Simulation summary

When Sr3MoN4 (space group Pmn21) is calculated with r2SCAN meta-GGA, the bulk modulus divided by modulus of rigidity is 5.09, the P-wave velocity VP is 4.65 km/s, the shear wave velocity is 1.83 km/s, the average speed of sound is 2.08 km/s, the θD is 231 K and the glass limit of κ_lat is 0.64 W m⁻¹ K⁻¹. When ScPSe2S2 (space group P-1, triclinic) is calculated with r²SCAN+rVV10, the bulk modulus divided by modulus of rigidity is 1.54, the P-wave velocity VP is 3.39 km/s, the shear wave velocity is 2.00 km/s, the average speed of sound is 2.21 km/s, the θD is 228 K and the glass limit of κ_lat is 0.49 W m⁻¹ K⁻¹. We ran r2SCAN meta-GGA on Sr2Cu2Sn (space group Immm, orthorhombic) (remark: metallic, and in good metals electrons carry most of the heat) and found that its bulk modulus divided by modulus of rigidity is 1.88, its P-wave velocity VP is 3.81 km/s, its shear wave velocity is 2.13 km/s, its average speed of sound is 2.37 km/s, its θD is 242 K and its glass limit of κ_lat is 0.53 W m⁻¹ K⁻¹. When Al2CrS4 (space group P-1) is calculated with r2SCAN meta-GGA, the bulk modulus divided by modulus of rigidity is 1.70, the P-wave velocity VP is 6.34 km/s, the shear wave velocity is 3.64 km/s, the average speed of sound is 4.04 km/s, the θD is 461 K and the glass limit of κ_lat is 1.1 W m⁻¹ K⁻¹. We ran r²SCAN+rVV10 on NiGeSe3 (space group C2/m, monoclinic) and found that its bulk modulus divided by modulus of rigidity is 1.80, its P-wave velocity VP is 3.04 km/s, its shear wave velocity is 1.72 km/s, its average speed of sound is 1.91 km/s, its θD is 199 K and its glass limit of κ_lat is 0.44 W m⁻¹ K⁻¹. When MnIr4Ga3 (space group Pmmm, orthorhombic) is calculated with r2SCAN meta-GGA (remark: metallic, and in good metals electrons carry most of the heat), the bulk modulus divided by modulus of rigidity is 2.48, the P-wave velocity VP is 4.88 km/s, the shear wave velocity is 2.50 km/s, the average speed of sound is 2.80 km/s, the θD is 347 K and the glass limit of κ_lat is 0.95 W m⁻¹ K⁻¹. When C8H10F3N3O3 (space group P-1, triclinic) is calculated with r²SCAN+rVV10, the bulk modulus divided by modulus of rigidity is 2.88, the P-wave velocity VP is 3.46 km/s, the shear wave velocity is 1.69 km/s, the average speed of sound is 1.90 km/s, the θD is 267 K and the glass limit of κ_lat is 0.85 W m⁻¹ K⁻¹. When vanadium(V) oxide (space group Pnma, orthorhombic) is calculated with r²SCAN+rVV10, the bulk modulus divided by modulus of rigidity is 1.46, the P-wave velocity VP is 5.38 km/s, the shear wave velocity is 3.22 km/s, the average speed of sound is 3.56 km/s, the θD is 459 K and the glass limit of κ_lat is 1.2 W m⁻¹ K⁻¹. When TiP2O6F2 (space group P-3, trigonal) is calculated with r²SCAN+rVV10, the bulk modulus divided by modulus of rigidity is 1.12, the P-wave velocity VP is 4.85 km/s, the shear wave velocity is 3.10 km/s, the average speed of sound is 3.40 km/s, the θD is 434 K and the glass limit of κ_lat is 1.1 W m⁻¹ K⁻¹. We ran r2SCAN meta-GGA on YPd7As2 (space group I4/mmm, tetragonal) (remark: metallic, and in good metals electrons carry most of the heat) and found that its bulk modulus divided by modulus of rigidity is 3.69, its P-wave velocity VP is 4.50 km/s, its shear wave velocity is 2.01 km/s, its average speed of sound is 2.27 km/s, its θD is 263 K and its glass limit of κ_lat is 0.72 W m⁻¹ K⁻¹. We ran r²SCAN+rVV10 on C40H26Br2 (space group C2, monoclinic) and found that its bulk modulus divided by modulus of rigidity is 2.59, its P-wave velocity VP is 3.24 km/s, its shear wave velocity is 1.64 km/s, its average speed of sound is 1.83 km/s, its θD is 250 K and its glass limit of κ_lat is 0.76 W m⁻¹ K⁻¹. When Mn5Sn(PO4)6 (space group P1, triclinic) is calculated with r²SCAN+U, the bulk modulus divided by modulus of rigidity is 2.61, the P-wave velocity VP is 7.50 km/s, the shear wave velocity is 3.78 km/s, the average speed of sound is 4.23 km/s, the θD is 546 K and the glass limit of κ_lat is 1.6 W m⁻¹ K⁻¹. When VFe5Al4 (space group P4/mmm, tetragonal) is calculated with r2SCAN meta-GGA (remark: metallic, and in good metals electrons carry most of the heat), the bulk modulus divided by modulus of rigidity is 1.66, the P-wave velocity VP is 7.00 km/s, the shear wave velocity is 4.05 km/s, the average speed of sound is 4.49 km/s, the θD is 578 K and the glass limit of κ_lat is 1.6 W m⁻¹ K⁻¹. We ran r2SCAN meta-GGA on calcium metatantalate (space group P-31m, trigonal) and found that its bulk modulus divided by modulus of rigidity is 2.08, its P-wave velocity VP is 5.23 km/s, its shear wave velocity is 2.83 km/s, its average speed of sound is 3.16 km/s, its θD is 397 K and its glass limit of κ_lat is 1.1 W m⁻¹ K⁻¹. When C6H6LiNO4 (space group P2_1/c, monoclinic) is calculated with r²SCAN+rVV10, the bulk modulus divided by modulus of rigidity is 2.87, the P-wave velocity VP is 4.76 km/s, the shear wave velocity is 2.32 km/s, the average speed of sound is 2.61 km/s, the θD is 370 K and the glass limit of κ_lat is 1.2 W m⁻¹ K⁻¹. We ran r²SCAN+rVV10 on ZnBeTe2 (space group Cm) and found that its bulk modulus divided by modulus of rigidity is 1.76, its P-wave velocity VP is 4.25 km/s, its shear wave velocity is 2.42 km/s, its average speed of sound is 2.69 km/s, its θD is 273 K and its glass limit of κ_lat is 0.59 W m⁻¹ K⁻¹.